Simulation summary

In2VCl2F2 (C2/m, #12) was studied in r²SCAN+U+rVV10, where its Bader partial charge averaged over In sites equals 0.85 e, its Bader partial charge averaged over V sites equals 1.50 e, its Bader partial charge averaged over Cl sites equals -0.77 e and its Bader partial charge averaged over F sites equals -0.83 e. Within r2SCAN, TiNiGa (P-62m, #189) is found to have a Bader partial charge averaged over Ti sites of 1.40 e, a Bader partial charge averaged over Ni sites of -1.11 e and a Bader partial charge averaged over Ga sites of -0.29 e. SrCu2GaS4 (I-42m, #121) was studied in r2SCAN, where its Bader partial charge averaged over Sr sites equals 1.55 e, its Bader partial charge averaged over Cu sites equals 0.61 e, its Bader partial charge averaged over Ga sites equals 1.31 e and its Bader partial charge averaged over S sites equals -1.02 e. Within r2SCAN, Sr2CaRh4Sb3 (P-4m2, #115) is found to have a Bader partial charge averaged over Sr sites of 1.40 e, a Bader partial charge averaged over Ca sites of 1.25 e, a Bader partial charge averaged over Rh sites of -0.86 e and a Bader partial charge averaged over Sb sites of -0.20 e. Sc2Cu3Ga (Fmmm, #69) was studied in r2SCAN, where its Bader partial charge averaged over Sc sites equals 1.55 e, its Bader partial charge averaged over Cu sites equals -0.80 e and its Bader partial charge averaged over Ga sites equals -0.72 e. Within r²SCAN+U, ZnV2O4 (I4_1/a, #88) is found to have a Bader partial charge averaged over Zn sites of 1.34 e, a Bader partial charge averaged over V sites of 1.93 e and a Bader partial charge averaged over O sites of -1.30 e. Within r2SCAN, Eu2RuRh4B4 (Fmmm, #69) is found to have a Bader partial charge averaged over Eu sites of 1.41 e, a Bader partial charge averaged over Ru sites of -0.43 e, a Bader partial charge averaged over Rh sites of -0.44 e and a Bader partial charge averaged over B sites of -0.16 e. ScSnO2 (R-3m) was studied in r2SCAN, where its Bader partial charge averaged over Sc sites equals 2.08 e, its Bader partial charge averaged over Sn sites equals 0.68 e and its Bader partial charge averaged over O sites equals -1.38 e. La3Y5S8 (R-3m, #166) was studied in r2SCAN, where its Bader partial charge averaged over La sites equals 1.48 e, its Bader partial charge averaged over Y sites equals 1.77 e and its Bader partial charge averaged over S sites equals -1.66 e. Within r2SCAN, Ca2Pd2Cu (C2/c, #15) is found to have a Bader partial charge averaged over Ca sites of 1.35 e, a Bader partial charge averaged over Pd sites of -1.12 e and a Bader partial charge averaged over Cu sites of -0.45 e. Within r2SCAN, Mn2IrGa (P4/mmm, #123) is found to have a Bader partial charge averaged over Mn sites of 0.61 e, a Bader partial charge averaged over Ir sites of -1.41 e and a Bader partial charge averaged over Ga sites of 0.20 e. Ti6InSi (P-6m2, #187) was studied in r2SCAN, where its Bader partial charge averaged over Ti sites equals 0.60 e, its Bader partial charge averaged over In sites equals -1.68 e and its Bader partial charge averaged over Si sites equals -1.93 e.